DFT results

Calculations on CoPd6Al in P4/mmm with DFT (PBEsol) (remark: not the ground state) yield a total spin moment of 0.00 μB per formula unit.
With WC, we obtain for TiMnTe₈ in #89 (remark: another spin order may be lower) a total spin moment of 1.93 μB per formula unit.
Calculations on Cd4Te3S in P3m1 with r2SCAN+rVV10 yield a total spin moment of 0.00 μB per formula unit.
With r2SCAN+rVV10, we obtain for Ca₃Sc₂S₅ in #166 a total spin moment of 0.00 μB per formula unit.